Computed values

Q: What does PBE give for PtAg₂H₂ (C2/m)?
A: The cell volume V is 121.4 Å³ and the number of atoms in the cell is 10.

Q: What does r2SCAN give for NiHf₂N₂ (P3̄m1)?
A: The conventional cell volume is 70.85 Å³ and the number of formula units Z is 1.